r²SCAN+rVV10 run on monoclinic C13H9N5O5Zn [No. 15] finished: valence-band hole effective mass at an angle of 26° to the reciprocal axis c* = 5.6 mₑ, m*_h (5° off [10−1]) = 7.8 mₑ, effective mass of holes in the b direction = 13 mₑ
r²SCAN+rVV10 shifted to the HSE06 gap run on monoclinic CaIrCl6 [No. 12] finished: long-wavelength index of refraction = 2.05, clamped-ion dielectric permittivity ε(∞) = 4.20, n(589 nm) = 2.07, birefringence in the long-wavelength limit = 0.164, double refraction for 589 nm light = 0.350, direct absorption edge (α = 1 μm⁻¹) = 1.52 eV
r²SCAN and r²SCAN+rVV10 run on Ag2CdSnS4 [Pc] finished: refractive index for light polarized along the b axis = 2.554, index of refraction for z polarization = 2.558, refractive index for light polarized along the a axis = 2.595
r2SCAN meta-GGA run on tetragonal NbFe4Al8 [No. 139] finished: maximum atomic magnetic moment μ_max = 1.90 μB, μ_0M_s = 0.44 T, absolute value of the spin polarization at E_F = 5 %, E(lowest non-FM order) − E(FM) = 20 meV per magnetic atom
G0W0+BSE run on tetragonal CdB2O4 (cadmium metaborate) [No. 87] finished: binding energy of the lowest zero-momentum exciton = 0.730 eV, lowest bright exciton energy = 5.373 eV, refractive index at 589 nm including excitonic effects = 1.787
HSE06+D3(BJ) run on monoclinic SO3 (sulfur trioxide) [No. 14], +3% shear strain between [001] and [010] finished: computed direct gap E_g,dir = 7.847 eV, E_strain = 0.258 meV per atom, stress in shear = 0.208 GPa
r2SCAN meta-GGA run on ScTiCu4ZnAl [P4/mmm] finished: principal EFG component V_zz at the Sc site = -0.12 ×10²¹ V/m², η_Q(Sc) = 0.00, absolute value of eQV_zz/h at the scandium nucleus = 0.639 MHz, max. NQR freq. (Sc) = 0.137 MHz, principal EFG component V_zz at the Ti site = 0.31 ×10²¹ V/m², η_Q(Ti) = 0.00
r²SCAN with HSE06 band edges run on cuprite (cuprous oxide), missing Cu atom (VCu), in the growth that favours it most finished: E_f(q = -1, E_F = E_VBM) = 1.54 eV
r²SCAN+rVV10 run on chalcopyrite BeSnAs2(114) finished: specific surface energy = 1.06 J/m2
r2SCAN meta-GGA run on trigonal Sr5Ga3TiTa3O18 [No. 143] finished: calculated density = 6.86 g cm⁻³, ΔE vs. competing phases = 61 meV per atom, cohesive energy (E_coh) = 6.20 eV atom⁻¹
r2SCAN meta-GGA run on orthorhombic YAlGe [No. 63] finished: principal EFG component V_zz at the Y site = 1.07 ×10²¹ V/m², η_Q(Y) = 0.23, principal EFG component V_zz at the Al site = -2.12 ×10²¹ V/m², η_Q(Al) = 0.29, absolute value of eQV_zz/h at the aluminum nucleus = 7.50 MHz, max. NQR freq. (Al) = 2.22 MHz
r2SCAN meta-GGA run on hexagonal LiLa3SnS7 [No. 173] finished: η_Q(Sn) = 0.00
r2SCAN meta-GGA run on B in place of Si at the interface of Er3Si5(11-21) on Si(001), 1.69×10¹⁴ per cm² (remark: another sort of site lies lower; a lone dopant may differ; an idealized interface; this method failed its lab check) finished: n-type Schottky barrier height = 0.56 eV, p-type Schottky barrier height = 0.22 eV
AMSET without the carriers' screening of phonons (r²SCAN's bands fitted to HSE06's, with spin-orbit coupling) run on orthorhombic Au3NbTe4 [No. 42] finished: μ_n at 900 K from AMSET = 36 cm²/(V s), n-type PF_max at 900 K calculated with AMSET = 20.7 μW/(cm K²), n-type Seebeck coefficient S (10¹⁹ cm⁻³, 900 K, AMSET) = -426 μV K⁻¹, peak n-type ZT at 900 K with an assumed lattice thermal conductivity = 1.26, μ_e (AMSET, 900 K, second-best axis) = 42 cm²/(V s), electron POP scattering rate at 900 K (undoped crystal) = 45.7 per ps
HSE06 hybrid DFT run on RbZnVCl6 [C2] finished: largest unsigned sphere-projected magnetic moment among vanadium sites = 1.75 μB
r²SCAN+U+rVV10 run on trigonal NaCaMnBr6 [No. 149] finished: N(E_F) = 0.74 per eV per atom
r²SCAN+U run on monoclinic Zn2WO4(24-1) [No. 15], half a layer of O termination above Zn, ZnWO2, half a layer of O and 2 O finished: O surface-atom displacement along the outward normal, referenced to the slab center = 0.13 angstrom
BEEF-vdW run on tetragonal MoGeSi [No. 107] finished: electronic DOS in a window of about ±0.2 eV centered on the Fermi energy = 0.135 states/eV per atom
r2SCAN meta-GGA run on tetragonal SrMgRhSn2 [No. 129] finished: unscreened plasma energy of the conduction electrons = 4.32 eV, minimum unscreened plasma energy over polarizations = 3.40 eV, ħω of the lowest plasmon = 11.83 eV, plasmonic figure of merit −ε′/ε″ at 633 nm = 0.01, fraction of incident sunlight absorbed by an opaque specimen = 44 %, daylight transmittance of a 10 nm film = 30 %
HSE06 hybrid DFT run on triclinic CuP15(001) [No. 2], P termination above 2 P, from the bulk band edges finished: E_vac − E_VBM = 5.60 eV
r2SCAN meta-GGA run on TaV2Sn [P4/mmm] finished: computed E_gap with SO coupling = 0.00 eV
r²SCAN with spin–orbit coupling run on argyrodite Li6O(PO4)Cl, electrons in the conduction band finished: Seebeck coefficient α for a doping density of 1e+18/cm³ at 900 K = -568 μV K⁻¹, Seebeck coefficient α for a doping density of 1e+19/cm³ at 900 K = -370 μV K⁻¹, Seebeck coefficient α for a doping density of 1e+20/cm³ at 900 K = -184 μV K⁻¹
r²SCAN+rVV10 run on monoclinic La2FeTe4 [No. 5] finished: net magnetization = 0.00 μB per atom
DFT-LDA run on cubic ZrCo4Sn [No. 216] finished: electronic DOS in a window of about ±0.2 eV centered on the Fermi energy = 1.565 states/eV per atom, spin polarization near the Fermi level = -42.45 %, largest on-site spin moment = 1.030 μB